Within r2SCAN+rVV10, La2SiO5(10-1) [P21/c] on top of HfO2(110) [Pca21] is found to have a work of separation of 1.85 J/m^2, a minimum distance across the interface d_min of 2.05 Å and an interface dipole potential of 0.05 eV.
the Cu3Au(111)/Nb2O5(111) interface was studied in r2SCAN+rVV10 (remark: this method failed a lab check: a work of adhesion's change between two substrates), where its work of separation equals 0.84 J/m^2, its interfacial work of adhesion (bounded above by 2γ of the metal) equals 0.84 J/m^2 and its Young's contact angle equals 119 degrees.
Within r2SCAN+rVV10, the Cd(0001)/BaO-terminated BaSnO3(001) interface (remark: this method failed a lab check: a work of adhesion's change between two substrates) is found to have a work of separation of 0.580 J/m^2, an interfacial work of adhesion (bounded above by 2γ of the metal) of 0.583 J/m^2 and a Young's contact angle of 74.4 degrees.
Within r2SCAN+rVV10, BaMg2As2(0001) [P-3m1] on top of MoTe2(0001) [P63/mmc] is found to have a work of separation of 0.390 J/m^2, a minimum distance across the interface d_min of 3.12 Å and an interface dipole potential of -0.0513 eV.
Within r2SCAN+rVV10, Sb2Te(0001) [P-3m1] on top of Nb3Si(100) [P42/n] is found to have a work of separation of 2.18 J/m^2, a minimum distance across the interface d_min of 2.71 Å and a contact potential Vc of 0.652 eV.
Within r2SCAN+rVV10, YSi2(10-10) [P6/mmm] on top of AlInAs2(112) [P-4m2] [zincblende (110)], fit 2 (remark: this method failed a lab check: work of separation) is found to have a work of separation of 0.884 J/m^2.
Within r2SCAN+rVV10, the TiAl(101)/tetragonal zirconia-type HfO2(101) interface (remark: this method failed a lab check: a work of adhesion's change between two substrates) is found to have a work of separation of 1.62 J/m^2, an interfacial work of adhesion (bounded above by 2γ of the metal) of 1.62 J/m^2 and a Young's contact angle of 102 degrees.
Within r2SCAN+rVV10, the Ni(111)/LaOBr(001) interface (remark: this method failed a lab check: a work of adhesion's change between two substrates) is found to have a work of separation of 0.54 J/m^2, an interfacial work of adhesion (bounded above by 2γ of the metal) of 0.54 J/m^2 and a Young's contact angle of 141 degrees.
Ni3Sn4(100) [C2/m] on top of Bi2Se3O10(100) [C2/c], fit 2 was studied in r2SCAN+rVV10 (remark: this method failed a lab check: work of separation), where its work of separation equals 0.676 J/m^2.
Fm-3m Ir(100) on Fm-3m Cu(110), fit 3 was studied in r2SCAN+rVV10, where its work of separation equals 4.27 J/m^2, its minimum distance across the interface d_min equals 2.41 Å and its contact potential Vc equals 1.19 eV.
Within r2SCAN+rVV10, Fm-3m Cs2PtCl6(110) on F-43m GaAs(110) is found to have a work of separation of 0.221 J/m^2, a minimum distance across the interface d_min of 2.47 Å and an interface dipole potential of 0.716 eV.
Within r2SCAN+rVV10, MgPd(110) [Pm-3m] on top of W(110) [Im-3m] is found to have a work of separation of 3.93 J/m^2, a minimum distance across the interface d_min of 2.74 Å and a contact potential Vc of -0.752 eV.
MgSiAs2(001) [I-42d] on top of BeTe(100) [F-43m], fit 2 was studied in r2SCAN+rVV10, where its work of separation equals 2.10 J/m^2, its closest atomic contact across the interface equals 2.23 Å and its interface dipole energy equals -1.16 eV.
Within r2SCAN+rVV10, CaCrO4(100) [I41/amd] on top of MoTe2(0001) [P63/mmc] is found to have a work of separation of 0.332 J/m^2, a minimum distance across the interface d_min of 3.15 Å and an interface dipole potential of 0.455 eV.
Within r2SCAN+rVV10, PbSe(111) [Fm-3m] on top of Ga4GeO8(20-1) [C2/m] is found to have a work of separation of 0.252 J/m^2, a minimum distance across the interface d_min of 2.93 Å and an interface dipole potential of -1.24 eV.
Fm-3m SrF2(110) on Pm-3m CsBr(110) was studied in r2SCAN+rVV10, where its work of separation equals 0.65 J/m^2, its minimum distance across the interface d_min equals 3.04 Å and its interface dipole potential equals -0.72 eV.